{"formula": "monoclinic CuMnRuO6", "sg": "C2/c", "xc": "r2SCAN+U", "average volume per atom [Å^3/atom]": 10.2}
{"formula": "orthorhombic Mg6PtAg5", "sg": "Cmmm", "xc": "DFT (r2SCAN)", "unscreened free-carrier plasma energy ħω_p [eV]": 7.44, "lowest of the three principal unscreened plasma energies [eV]": 7.25, "ħω of the lowest plasmon [eV]": 8.08, "negative of the ratio of the real to the imaginary part of the permittivity at 633 nm": 1.1, "solar absorptance of an opaque sample [%]": 18, "T_lum (film thickness 10 nm) [%]": 27}
{"formula": "cubic ScPt3(111) on a hexagonal vanadium aluminum carbide (0001) substrate", "xc": "r2SCAN+rVV10", "work of separation per unit area [J m-2]": 5.52, "closest atomic contact across the interface [Å]": 2.64, "CPD [eV]": -0.08}
{"formula": "tetragonal Ag2BiSbSe4", "sg": "I-4m2", "xc": "hybrid DFT (HSE06)", "theoretical band-gap energy [eV]": 0.00}
{"formula": "monoclinic C5H4N2O5Pb", "sg": "P2_1/c", "xc": "r2SCAN+rVV10", "modulus of elasticity in shear [GPa]": 13.2, "elastic modulus (E) [GPa]": 35.9, "Poisson's ratio ν": 0.36, "ρ [g/cm3]": 3.71, "bulk modulus [GPa]": 34.8, "universal elastic anisotropy (A_U)": 5.1}
{"formula": "tetragonal FrGaH4", "sg": "P4_2/nmc", "xc": "DFT (r2SCAN)", "average volume per atom [Å^3/atom]": 21.4}
{"formula": "monoclinic Np2Tc3Si4", "sg": "P2_1/c", "xc": "DFT (r2SCAN)", "saturation magnetic polarisation J_s [T]": 0.53, "electron spin polarisation at ε_F [%]": 40}
{"formula": "rhombohedral SrCa6O(PO4)4", "sg": "R-3m", "case": "holes", "xc": "r2SCAN + SOC", "remark": "The holes are so heavy that they may hop rather than move in bands, which the calculation assumes", "Seebeck coefficient at 300 K and a carrier concentration of 1e+18 cm⁻³ [uV/K]": 809, "Seebeck coefficient at 300 K and a carrier concentration of 1e+19 cm⁻³ [uV/K]": 610, "Seebeck coefficient at 300 K and a carrier concentration of 1e+20 cm⁻³ [uV/K]": 411, "Seebeck coefficient at 300 K and a carrier concentration of 1e+21 cm⁻³ [uV/K]": 206}
{"formula": "Ba2Mg(BO3)2", "sg": "R-3m", "case": "Si on B's site, in the growth that favours it most", "xc": "r2SCAN with HSE06 band edges", "E_f(q = 0, E_F = E_VBM) [eV]": 2.42, "E_f(q = -1, E_F = E_VBM) [eV]": 5.90}
{"formula": "tetragonal Ba2Ta5O9", "sg": "P4/mmm", "xc": "DFT (r2SCAN)", "unscreened free-carrier plasma energy ħω_p [eV]": 3.19, "lowest of the three principal unscreened plasma energies [eV]": 1.06, "ħω of the lowest plasmon [eV]": 1.00, "interband threshold energy E_ib [eV]": 0.89, "transparency window width above the plasmon energy [eV]": 0.00, "solar absorptance of an opaque sample [%]": 63}
{"formula": "monoclinic K3NdSm2S6", "sg": "C2/m", "xc": "hybrid DFT (HSE06)", "remark": "4f levels left out", "theoretical band-gap energy [eV]": 3.14}
{"formula": "tetragonal Zn2SnSb2", "sg": "I4cm", "xc": "r2SCAN+rVV10", "EFG tensor eigenvalue V_zz for Sb [×10²¹ V/m²]": 6.49, "η_Q(Sb)": 0.77, "Sb quadrupolar coupling magnitude [MHz]": 85.2, "maximum antimony nuclear quadrupole resonance (NQR) frequency [MHz]": 23.4}